DFT results

hybrid DFT (HSE06) gives monoclinic Cu2SiS3 an average volume per atom of 17.8 Å³ per atom.
DFT (r2SCAN) gives Mg2RhBi (space group P4/mmm) an average volume per atom of 20.4 Å³ per atom.
r2SCAN+rVV10 gives PuSnAsO (space group R-3m) an average volume per atom of 22.1 Å³ per atom.
PET-OMat-S (machine-learned potential) gives NiAu6 (space group R-3m) an average volume per atom of 17.0 Å³ per atom.